Simulation summary

At the HSE06 hybrid DFT level, the (0 0 1) surface plane of Ca1 Cr1 F5 (#15) (outermost layer a half layer of CaF, subsurface F, from the bulk band edges) shows a valence band maximum below the vacuum level of 8.31 eV.
At the r²SCAN+U level, the (0 1 0) surface plane of huanzalaite (magnesium tungsten oxide) shows a valence band maximum below the vacuum level of 7.31 eV.